First-principles data

Crystal & Symmetry & Functional & Result \\
\hline
CaSc2Pd2 & P4/mbm & r2SCAN & volume of the conventional unit cell 211.8 Å³; number of formula units Z 2 \\
rhombohedral Al4C3 & - & PET-OMAD-S (machine-learned potential) & volume of the conventional unit cell (hexagonal axes, 21 atoms) 241.3 Å³; volume per atom 11.49 Å³ \\
LaYO3 & P3m1 & MACE-MPA-0+D3(BJ) (machine-learned potential) & volume of the conventional unit cell (Z = 1) 74.66 Å³ \\
triclinic C14H28CdN2O12S2 & P-1 & r²SCAN+rVV10 & volume of the conventional unit cell (Z = 1) 550.5 Å³ \\